First-principles data

a learned potential, harmonic, on a structure that the potential relaxed and DFT didn't run on KNaI2O6 (Pc), element: K finished: lowest optical phonon at Γ (negative if imaginary) by a learned potential = 51 cm⁻¹, lowest phonon among the waves that double the cell (negative if imaginary) by a learned potential = 30 cm⁻¹, most imaginary phonon (negative, or 0 if there is none) by a learned potential = 0 cm⁻¹, top of the phonon spectrum by a learned potential = 850 cm⁻¹, mean phonon frequency by a learned potential = 303 cm⁻¹, ratio of the lowest phonon gap's upper edge to its lower (1 if there is no gap) by a learned potential = 1.47
PET-MAD, harmonic (on a structure that the potential relaxed and DFT didn't) run on Na2Ag2BaSe3 (P-4m2), element: Ba finished: lowest optical phonon at Γ (negative if imaginary) by a learned potential = 38 cm⁻¹, highest phonon at Γ without the LO shift by a learned potential = 233 cm⁻¹, lowest phonon among the waves that double the cell (negative if imaginary) by a learned potential = 15 cm⁻¹, most imaginary phonon (negative, or 0 if there is none) by a learned potential = 0 cm⁻¹, top of the phonon spectrum by a learned potential = 247 cm⁻¹, mean phonon frequency by a learned potential = 118 cm⁻¹
a learned potential, harmonic, on a structure that the potential relaxed and DFT didn't run on Al4CrO5(OH)5 (Cm) finished: lowest optical phonon at Γ (negative if imaginary) by a learned potential = 195 cm⁻¹, highest phonon at Γ without the LO shift by a learned potential = 2784 cm⁻¹, lowest phonon among the waves that double the cell (negative if imaginary) by a learned potential = 58 cm⁻¹, most imaginary phonon (negative, or 0 if there is none) by a learned potential = 0 cm⁻¹, top of the phonon spectrum by a learned potential = 3086 cm⁻¹, mean phonon frequency by a learned potential = 779 cm⁻¹
a learned potential, harmonic, on a structure that the potential relaxed and DFT didn't run on Ni2BeZn2 (I4/mmm), element: Be finished: lowest optical phonon at Γ (negative if imaginary) by a learned potential = 95 cm⁻¹, highest phonon at Γ without the LO shift by a learned potential = 479 cm⁻¹, lowest phonon among the waves that double the cell (negative if imaginary) by a learned potential = 50 cm⁻¹, most imaginary phonon (negative, or 0 if there is none) by a learned potential = 0 cm⁻¹, top of the phonon spectrum by a learned potential = 480 cm⁻¹, mean phonon frequency by a learned potential = 230 cm⁻¹
a learned potential, harmonic, on a structure that the potential relaxed and DFT didn't run on HfH (F-43m), element: H finished: lowest optical phonon at Γ (negative if imaginary) by a learned potential = 1234 cm⁻¹, highest phonon at Γ without the LO shift by a learned potential = 1234 cm⁻¹, lowest phonon among the waves that double the cell (negative if imaginary) by a learned potential = 63 cm⁻¹, most imaginary phonon (negative, or 0 if there is none) by a learned potential = 0 cm⁻¹, top of the phonon spectrum by a learned potential = 1234 cm⁻¹, mean phonon frequency by a learned potential = 659 cm⁻¹
a learned potential, harmonic, on a structure that the potential relaxed and DFT didn't run on In2Ga3 (I4mm) finished: lowest optical phonon at Γ (negative if imaginary) by a learned potential = -35 cm⁻¹, highest phonon at Γ without the LO shift by a learned potential = 201 cm⁻¹, lowest phonon among the waves that double the cell (negative if imaginary) by a learned potential = -17 cm⁻¹, most imaginary phonon (negative, or 0 if there is none) by a learned potential = -35 cm⁻¹, top of the phonon spectrum by a learned potential = 217 cm⁻¹
a learned potential, harmonic, on a structure that the potential relaxed and DFT didn't run on Cs2AgAuI4 (Amm2) finished: lowest optical phonon at Γ (negative if imaginary) by a learned potential = -27 cm⁻¹, highest phonon at Γ without the LO shift by a learned potential = 139 cm⁻¹, lowest phonon among the waves that double the cell (negative if imaginary) by a learned potential = -27 cm⁻¹, most imaginary phonon (negative, or 0 if there is none) by a learned potential = -27 cm⁻¹, top of the phonon spectrum by a learned potential = 144 cm⁻¹
PET-MAD, harmonic, on a structure that the potential relaxed and DFT didn't run on Nb4SnB2 (I4/mcm), element: Sn finished: lowest optical phonon at Γ (negative if imaginary) by a learned potential = 70 cm⁻¹, highest phonon at Γ without the LO shift by a learned potential = 795 cm⁻¹, lowest phonon among the waves that double the cell (negative if imaginary) by a learned potential = 64 cm⁻¹, most imaginary phonon (negative, or 0 if there is none) by a learned potential = 0 cm⁻¹, top of the phonon spectrum by a learned potential = 795 cm⁻¹, mean phonon frequency by a learned potential = 294 cm⁻¹
a learned potential, harmonic, on a structure that the potential relaxed and DFT didn't run on CsNa2AuTe2 (Cmcm), element: Cs finished: lowest optical phonon at Γ (negative if imaginary) by a learned potential = -19 cm⁻¹, highest phonon at Γ without the LO shift by a learned potential = 210 cm⁻¹, lowest phonon among the waves that double the cell (negative if imaginary) by a learned potential = -20 cm⁻¹, most imaginary phonon (negative, or 0 if there is none) by a learned potential = -20 cm⁻¹, top of the phonon spectrum by a learned potential = 213 cm⁻¹
a learned potential, harmonic, on a structure that the potential relaxed and DFT didn't run on YPd5Be2 (I4/mmm), element: Be finished: lowest optical phonon at Γ (negative if imaginary) by a learned potential = 86 cm⁻¹, highest phonon at Γ without the LO shift by a learned potential = 412 cm⁻¹, lowest phonon among the waves that double the cell (negative if imaginary) by a learned potential = 51 cm⁻¹, most imaginary phonon (negative, or 0 if there is none) by a learned potential = 0 cm⁻¹, top of the phonon spectrum by a learned potential = 423 cm⁻¹, mean phonon frequency by a learned potential = 200 cm⁻¹
PET-MAD, harmonic (on a structure that the potential relaxed and DFT didn't) run on LaPt4Au (Cmmm), element: La finished: lowest optical phonon at Γ (negative if imaginary) by a learned potential = 38 cm⁻¹, highest phonon at Γ without the LO shift by a learned potential = 207 cm⁻¹, lowest phonon among the waves that double the cell (negative if imaginary) by a learned potential = 18 cm⁻¹, most imaginary phonon (negative, or 0 if there is none) by a learned potential = 0 cm⁻¹, top of the phonon spectrum by a learned potential = 225 cm⁻¹, mean phonon frequency by a learned potential = 102 cm⁻¹
a learned potential, harmonic, on a structure that the potential relaxed and DFT didn't run on Sr3AsF3 (Pm-3m), element: Sr finished: lowest optical phonon at Γ (negative if imaginary) by a learned potential = -133 cm⁻¹, highest phonon at Γ without the LO shift by a learned potential = 259 cm⁻¹, lowest phonon among the waves that double the cell (negative if imaginary) by a learned potential = -131 cm⁻¹, most imaginary phonon (negative, or 0 if there is none) by a learned potential = -133 cm⁻¹, top of the phonon spectrum by a learned potential = 303 cm⁻¹
a learned potential, harmonic, on a structure that the potential relaxed and DFT didn't run on CaRh6P4 (P-6m2) finished: lowest optical phonon at Γ (negative if imaginary) by a learned potential = 28 cm⁻¹, highest phonon at Γ without the LO shift by a learned potential = 411 cm⁻¹, lowest phonon among the waves that double the cell (negative if imaginary) by a learned potential = 34 cm⁻¹, most imaginary phonon (negative, or 0 if there is none) by a learned potential = 0 cm⁻¹, top of the phonon spectrum by a learned potential = 411 cm⁻¹, mean phonon frequency by a learned potential = 222 cm⁻¹
PET-OMAD, harmonic (on a structure that the potential relaxed and DFT didn't) run on Tl2BaSe4 (I422), element: Ba finished: lowest optical phonon at Γ (negative if imaginary) by a learned potential = 30 cm⁻¹, highest phonon at Γ without the LO shift by a learned potential = 199 cm⁻¹, lowest phonon among the waves that double the cell (negative if imaginary) by a learned potential = 20 cm⁻¹, most imaginary phonon (negative, or 0 if there is none) by a learned potential = 0 cm⁻¹, top of the phonon spectrum by a learned potential = 199 cm⁻¹, mean phonon frequency by a learned potential = 101 cm⁻¹
a learned potential, harmonic, on a structure that the potential relaxed and DFT didn't run on Na2CuTaSe4 (P-42m) finished: lowest optical phonon at Γ (negative if imaginary) by a learned potential = -14 cm⁻¹, highest phonon at Γ without the LO shift by a learned potential = 285 cm⁻¹, lowest phonon among the waves that double the cell (negative if imaginary) by a learned potential = -14 cm⁻¹, most imaginary phonon (negative, or 0 if there is none) by a learned potential = -14 cm⁻¹, top of the phonon spectrum by a learned potential = 295 cm⁻¹
PET-MAD, harmonic (on a structure that the potential relaxed and DFT didn't) run on BaNi2Ge2 (C2/m) finished: lowest optical phonon at Γ (negative if imaginary) by a learned potential = 63 cm⁻¹, highest phonon at Γ without the LO shift by a learned potential = 293 cm⁻¹, lowest phonon among the waves that double the cell (negative if imaginary) by a learned potential = 40 cm⁻¹, most imaginary phonon (negative, or 0 if there is none) by a learned potential = 0 cm⁻¹, top of the phonon spectrum by a learned potential = 294 cm⁻¹, mean phonon frequency by a learned potential = 157 cm⁻¹